First-principles data

BaCaMg (Imma); r²SCAN; volume of the unit cell (12 atoms): 515.5 Å³